{"compound": "SrYPt2P2", "space_group": "P-3m1", "method": "r²SCAN", "states at Fermi level with spin-orbit coupling [per eV per atom]": 0.19}